When Mg8S7Se (space group P3m1, no. 156) is calculated with PBEsol, the cell volume is 367.2 Å³, the number of formula units Z is 1 and the volume per atom is 22.95 Å³.

When hafnium tin sulfide (HfSn3S8) (space group C2/m, no. 12) is calculated with PET-OMat-S+D3(BJ) (machine-learned potential), the unit cell volume (24 atoms) is 538.1 Å³.

When TaSi5C6 (space group P3m1) is calculated with PET-OMat-S (machine-learned potential), the unit cell volume is 133.3 Å³ and the number of formula units Z is 1.

We ran MACE-MPA-0 (machine-learned potential) on MnPd4Au (space group P-1) and found that its unit cell volume (6 atoms) is 94.85 Å³.

We ran HSE06 on lanarkite-type Pb2O5Se and found that its unit cell volume (32 atoms) is 546.6 Å³ and its volume per atom is 17.08 Å³.

When Na2W2O7 (space group Ima2) is calculated with r2SCAN, the unit-cell volume is 564.5 Å³ and the number of atoms in the cell is 44.

We ran r2SCAN+rVV10 on α-MgH2 (space group P42/mnm, no. 136) and found that its unit cell volume (Z = 2) is 59.88 Å³.

We ran r2SCAN on tungsten nickel osmium silicide (W2Ni2OsSi) (space group Cmcm, no. 63) and found that its cell volume (24 atoms) is 309.6 Å³.

When wurtzite AlAs (space group P63mc, no. 186) is calculated with PET-OMat-S (machine-learned potential), the unit cell volume is 94.23 Å³, the number of atoms in the cell is 4 and the volume per atom is 23.56 Å³.

When CdThAs2O8 (space group I-4, no. 82) is calculated with r2SCAN+rVV10, the volume of the unit cell is 292.3 Å³, the number of formula units Z is 2 and the volume per atom is 12.18 Å³.

When Ge2STe (space group R-3m, no. 166) is calculated with PBEsol, the volume of the conventional unit cell (hexagonal axes, 12 atoms) is 266.5 Å³.

We ran PBE on scandium gallium nitride (Sc2GaN3) (space group Immm, no. 71) and found that its volume of the unit cell (12 atoms) is 131.7 Å³.